Simulation summary

formula  space group  measured  theory  remark  highest polar longitudinal frequency [cm-1]
Si2BP  I-42d, No. 122  -  r2SCAN meta-GGA  -  795
Mg3ZnTe4  P-43m, No. 215  -  r²SCAN and r²SCAN+rVV10  -  296
CsSmGeS4  P212121, No. 19  -  r²SCAN and r²SCAN+rVV10  -  435
HfTi2S6  P-31m, No. 162  -  r²SCAN and r²SCAN+rVV10  -  377
PbZr3O4F6  Fm-3m, No. 225  -  r2SCAN meta-GGA  -  644
AuScO3  Cmmm, No. 65  -  r2SCAN meta-GGA  -  725
ZnO  P3m1, No. 156  ZnO (P63mc): zone-centre LO phonon = 575 cm⁻¹ (A1, approximate, 0.2-0.8 at.% Mn-implanted, annealed at 700 °C, Raman scattering)  r2SCAN meta-GGA  -  562
Ba2ZnSbAs  P21/m, No. 11  -  r²SCAN and r²SCAN+rVV10  -  267
SiO2  C2/m  -  r2SCAN meta-GGA  has imaginary modes  1261
FeTe6O13  P-1, No. 2  -  r²SCAN+U and HSE06  -  786
La2ZnO4  Pnma, No. 62  -  r2SCAN meta-GGA  -  673
Er3GaS6  Cmc21, No. 36  -  r2SCAN meta-GGA  -  387
CuV5O12  C2  -  PBEsol+U  -  927